Calculated properties

With PBEsol, we obtain for B1 sodium hydride a conventional cell volume of 110.0 Å³, a number of atoms in the cell of 8 and a volume per atom of 13.75 Å³.

Calculations on trigonal Cs₃Pb₂Cl₉ (P3̄m1) with r2SCAN+rVV10 yield a conventional cell volume of 446.2 Å³ and a number of atoms in the cell of 14.